{"formula": "Co8S9Cl60", "sg": "P3", "xc": "r²SCAN", "net spin moment [μB per atom]": 0.00}
{"formula": "rhombohedral Cu3Cr3S4I4", "sg": "R3m", "xc": "r²SCAN", "remark": "the magnetic order is undecided", "net spin moment [μB per atom]": 0.64}
{"formula": "LaCd2O2(AsO4)", "sg": "Cmc21", "xc": "r²SCAN", "net spin moment [μB per atom]": 0.00}
{"formula": "orthorhombic Cu4AsTe3", "sg": "Fmm2", "xc": "r²SCAN", "net spin moment [μB per atom]": 0.00}
{"formula": "orthorhombic MoF4", "sg": "Cmmm", "xc": "r2SCAN+U", "net spin moment [μB per atom]": 0.00}
{"formula": "orthorhombic BaCaTi2O6", "sg": "Pmc21", "xc": "r²SCAN", "net spin moment [μB per atom]": 0.00}
{"formula": "rhombohedral SrHfO3", "sg": "R-3c", "xc": "PBE", "net spin moment [μB per atom]": 0.00}
{"formula": "trigonal ScGa4N5", "sg": "P3m1", "xc": "r2SCAN+rVV10", "net spin moment [μB per atom]": 0.00}
{"formula": "tetragonal RbTaO2Cl2", "sg": "P4/mmm", "xc": "r2SCAN+rVV10", "net spin moment [μB per atom]": 0.00}
{"formula": "tetragonal CuAlGeSe4", "sg": "I-4", "xc": "r2SCANh", "net spin moment [μB per atom]": 0.00}
{"formula": "Cu4In", "sg": "I4/m", "xc": "r²SCAN", "net spin moment [μB per atom]": 0.00}
{"formula": "tetragonal Mn2CoH5O", "sg": "I4mm", "xc": "r2SCAN+rVV10", "net spin moment [μB per atom]": 0.00}
{"formula": "orthorhombic YMnAsN", "sg": "Pmmn", "xc": "r²SCAN", "net spin moment [μB per atom]": 0.00}
{"formula": "A15 V3Pd", "sg": "Pm-3n", "xc": "PBE", "net spin moment [μB per atom]": 0.00}
{"formula": "rhombohedral KBe2(BO3)F2", "sg": "R-3c", "xc": "r2SCAN+rVV10", "net spin moment [μB per atom]": 0.00}
{"formula": "hexagonal YbH2", "sg": "P-62m", "xc": "r²SCAN", "net spin moment [μB per atom]": 0.00}